Computed values

According to r²SCAN+rVV10, BaCdSbF [P4/nmm] has a magnetic moment per formula unit of 0.00 μB.